DFT results

[r2SCAN+rVV10] Hf2TiSe4 [C2/m]: conventional cell volume (14 atoms) = 296.8 Å³
[PBEsol] MgHg2S3 [P3m1]: conventional cell volume (Z = 1) = 146.9 Å³, volume per atom = 24.48 Å³